crystal, symmetry, case, theory, remark, result
La₄Ge₂Te, I-42d, -, r2SCAN, -, modulus of hydrostatic compression 46.6 GPa
La-Cu-Ga compound LaCu₂Ga, P6₃/mmc, -, r2SCAN, -, avg. Bader vol. (La) 24.4 Å^3; avg. Bader vol. (Cu) 17.0 Å^3; avg. Bader vol. (Ga) 19.7 Å^3
Rb₆Cu₃MnTa₂Se₄S₈, Fddd, -, r2SCAN, -, shear elastic modulus 10 GPa; tensile modulus 25 GPa
Mg4MnSe5, I-4, -, r2SCAN+rVV10, -, average partial charge on magnesium by Bader partitioning 1.65 e; average partial charge on manganese by Bader partitioning 1.14 e; average partial charge on selenium by Bader partitioning -1.55 e
calcium scandium sulfide Ca₆ScS₈, Fm-3m, -, r2SCAN, -, EFG tensor eigenvalue Vzz for Ca 0.60 ×10²¹ V/m²; Ca quadrupolar asymmetry parameter ηQ 0.89; unsigned quadrupole coupling constant (QCC) of Ca 0.594 MHz; highest NQR transition frequency for Ca 0.116 MHz; EFG tensor eigenvalue Vzz for Sc 0.00 ×10²¹ V/m²
chalcopyrite CuGaSe₂, I-42d, "point defect N_{Se}, in the growth that favours it most", r2SCAN with HSE06 band edges, -, formation energy with the Fermi level at midgap 1.89 eV
titanium platinum germanide Ti₂Pt₈Ge, Immm, -, r2SCAN, -, unsigned quadrupole coupling constant (QCC) of Ge 51.6 MHz; highest NQR transition frequency for Ge 8.45 MHz
barium strontium chromium fluoride BaSr₂CrF₈, P-1, -, r2SCAN+U and HSE06, -, static dielectric constant κ 7.3
hexagonal CsCdBr₃, -, point defect Csᵢ, r2SCAN+rVV10 with HSE06 band edges, further charges may be stable, emission FWHM at 300 K for hole capture in charge state 0 0.59 eV
V-Nb-W compound VNb₂W₃, P4/mmm, -, r2SCAN, -, lowest zone-center optical phonon frequency (negative if imaginary) 67.07 1/cm
A15 V₃Pt, Pm-3n, "point defect Bi_{V}, 1 in 24", TM, doubtful: it includes the strain energy of another functional's geometry, ΔE_sub 2.05 eV
In₂GeS, I-42d, -, r2SCAN, -, ε_inf 11.93
amorphous Ta-La-Hf-O (cation ratio Ta:La:Hf = 63:21:16), -, -, r2SCAN+rVV10, a learned potential made the glass, volumetric mass density 7.674 g/cm³; tensile modulus 93.013 GPa; average cation coordination number 6.226; average bond length 2.125 Å; ΔEf -3.307 eV per atom
Ba3CS, C2, -, r2SCAN, -, enthalpy of formation -1.00 eV per atom
Cu3Au-type PtCu₃, -, "point defect Sc_{Pt}, 1 in 8", r2SCAN+SOC, -, density of states within about 0.4 eV of the Fermi energy 0.387 states/eV per atom
La-Ni-Ag compound La₄NiAg, F-43m, "(211) facet, no spin", r2SCAN, -, surface energy 0.86 J/m²
TiSn4S2Se8, P3m1, "As substituting for S (site 2 of 2), 1 in 6", r2SCAN+D3(BJ), -, "lattice parameter along the a axis 3.760 Å; length of lattice vector c 30.16 Å; doped-site bond distance d_avg, averaged over the 3 nearest neighbours 2.680 Å; atomic volume change ΔΩ/Ω0 -0.764 %"
lutetium scandium rhodium telluride LuScRh₂Te₂, P-4m2, -, PET-OMat-S (machine-learned potential), -, lowest zone-center optical phonon frequency (negative if imaginary) 107.5 1/cm
sodium lanthanum gallium sulfide NaLaGa₄S₈, Fddd, small hole polaron, r2SCAN, -, EST 0.12 eV; trap level above the valence band edge 0.46 eV; energy cost of the lattice distortion 0.34 eV
zirconium nickel phosphide ZrNi₂P₂, I4/mmm, -, r2SCAN, -, "absorption cross section per particle volume (C_abs/V) for a small sphere immersed in water, 400 to 700 nm 15 μm²/μm³; absorption cross section per particle volume (C_abs/V) for a small sphere immersed in water, 700 to 1350 nm 5.4 μm²/μm³"
amorphous As13Ge12Ga10Te65, -, -, r2SCAN+rVV10, a learned potential made the glass, volumetric mass density 5.384 g/cm³; tensile modulus 21.155 GPa; average coordination number 2.713; average bond length 2.664 Å; ΔEf -0.013 eV per atom
Y4Ni2SnGe4, C2/m, -, r2SCAN, -, Ni–Ge nearest-neighbor distance 2.36 Å; Sn–Ge nearest-neighbor distance 2.91 Å; Y–Ge nearest-neighbor distance 2.92 Å
tetragonal PdS(001) on top of cubic GeTe(100), -, -, r2SCAN+rVV10, -, ideal work of separation (W_sep) 1.24 J/m²; shortest film–substrate distance 2.34 Å; interface dipole 0.576 eV
Mn-Pt-Al compound MnPt₂Al, Cmmm, +3% biaxial strain in the (010) plane, PBEsol, not the ground state, average volume per atom 14.5 Å^3/atom
awaruite (Ni₃Fe), -, -, PET-OMat-S (machine-learned potential), -, enthalpy of formation -0.09 eV per atom
ordered In₀.₅Al₀.₅P, I-42d, -3% biaxial strain in the (001) plane, GFN1-xTB (tight binding), -, lowest zone-center optical phonon frequency (negative if imaginary) 65.28 1/cm
InHI, Immm, -, HSE06, -, calculated energy gap 1.94 eV
ordered Ba₀.₇₅Sr₀.₂₅S, Cmmm, hole carriers, HSE06 + spin-orbit coupling, -, Seebeck coefficient S at T = 600 K and doping concentration 1e+18 cm⁻³ 718 μV K⁻¹; Seebeck coefficient S at T = 600 K and doping concentration 1e+19 cm⁻³ 521 μV K⁻¹; Seebeck coefficient S at T = 600 K and doping concentration 1e+20 cm⁻³ 328 μV K⁻¹; Seebeck coefficient S at T = 600 K and doping concentration 1e+21 cm⁻³ 163 μV K⁻¹
indium aluminum oxide InAlO₃, R3m, -, PBEsol, -, electron effective mass m* 0.26 m_e
V-Rh-Ga compound VRh₈Ga₂, C2/m, -, r2SCAN, -, interband ε2 at 0.5 eV 141; interband ε2 at 0.75 eV 114; interband ε2 at 1 eV 83; interband ε2 at 1.25 eV 72; interband ε2 at 1.5 eV 61; interband ε2 at 2 eV 39
cubic CuBr(110)/tetragonal CuAlSe₂(110) interface, -, -, r2SCAN+rVV10 with HSE06 band edges, this method missed its lab check, VBO (film relative to the substrate) -0.03 eV; CBO (film relative to the substrate) -0.15 eV
Y6NiSe5, C2/m, -, r2SCAN, -, N(EF) 0.28 per eV per atom